DFT results

- C1 Co2 Hf1 Si1 (Cmcm): r²SCAN mean atomic volume 12 Å^3/atom
- Pb1 S1 (Pnma): HSE06+SOC relaxation-time-normalized electrical conductivity of the undoped crystal at 600 K 1.9e-05 ×10¹⁸ per Ω m s, relaxation-time-normalized electrical conductivity of the undoped crystal at 900 K 0.0030 ×10¹⁸ per Ω m s